DFT results

HSE predicts that cubic LuWF6 [Fm-3m, cubic] has a density of states within about 0.2 eV of the Fermi energy of 1.588 states/eV per atom.
r²SCAN predicts that a (100) film of Pd4Au4Ag (≈8-Å-thick layer, indices in the ordered crystal's lattice basis) has a density of states within about 0.2 eV of the Fermi energy of 0.784 states/eV per atom.
r²SCAN gives the tetragonal ScV4Ru5(101) surface [P4/mmm, tetragonal] (film thickness 11.8 Å) a density of states within about 0.2 eV of the Fermi energy of 0.857 states/eV per atom.
GGA-PBEsol gives orthorhombic Si7C [Amm2, orthorhombic] (+3.38% [100]/[001] shear strain) a density of states within about 0.2 eV of the Fermi energy of 0.118 states/eV per atom, an energy difference ΔE with respect to the unstrained lattice of 4.547 meV atom⁻¹ and a shear component of the stress tensor of 2.483 GPa.
LDA gives tetragonal ThFe2Si2 [I4/mmm, tetragonal] (-3.6% strain along the [100] axis, no transverse cell relaxation) a density of states within about 0.2 eV of the Fermi energy of 0.616 states/eV per atom.
TM gives hexagonal ScGa2 [P6/mmm, hexagonal] a density of states within about 0.2 eV of the Fermi energy of 0.367 states/eV per atom and a Fermi-surface average of vF of 5.884 10⁵ m/s.
r²SCAN predicts that tetragonal Cu3GeTe4 [I-42m, tetragonal] has a density of states within about 0.2 eV of the Fermi energy of 0.440 states/eV per atom.
MS-PBEl gives the monoclinic VMo4(100) surface [C2/m, monoclinic] (film thickness 12.6 Å) a density of states within about 0.2 eV of the Fermi energy of 0.685 states/eV per atom.